First-principles data

r²SCAN predicts that monoclinic Ti4NiS8(20-1) [C2/m, No. 12] (top layer a half-occupied layer of Ni, then 4 S) has a moment within spheres of topmost atoms (Ni) of 0.02 μB. r²SCAN gives monoclinic Mn6N(010) [C2/m, No. 12] (top layer a half-occupied layer of Mn2N, then 2 Mn) a moment within spheres of topmost atoms (Mn) of 3.40 μB. r²SCAN gives triclinic CuAg2YF8(001) [P-1, No. 2] (top layer a half-occupied layer of Cu, then F) a moment within spheres of topmost atoms (Cu) of 0.69 μB and a moment within spheres of topmost atoms (Ag) of 0.34 μB. r2SCAN+U predicts that rutile-type manganous fluoride(100) (top layer F, then Mn) has a moment within spheres of topmost atoms (Mn) of 4.14 μB.